Calculated properties

According to r²SCAN, orthorhombic Sc3CoSi2 (space group Pnma) has an E_f of -0.7 eV per atom.